Computed values

1. Pd₂CuIn [P4/mmm, No. 123]: LDA formation enthalpy -0.42 eV atom⁻¹
2. Sr2PdPt4Sb3 [P-4m2]: r2SCAN principal EFG component V_zz at the Sr site -0.55 ×10²¹ V/m², asymmetry parameter of the electric field gradient at Sr 0.18, Sr quadrupolar coupling magnitude 4.04 MHz, highest zero-field quadrupole resonance frequency of the Sr nuclei 0.672 MHz, asymmetry parameter of the electric field gradient at Pd 0.00
3. LaAl12O19 [P63mc], (10-10) surface, ending in La (out of LaAl6O2) over O, half a plane of O, Al6O2 (out of LaAl6O2) and 2 O: r2SCAN shift of the outer La atoms toward the vacuum, relative to the slab midplane -0.25 Å
4. Ga2OsO6 [P42/mnm]: HSE06 computed smallest direct gap 1.44 eV, computed band gap in the presence of spin-orbit coupling 1.19 eV, computed minimum direct band gap with spin-orbit coupling 1.57 eV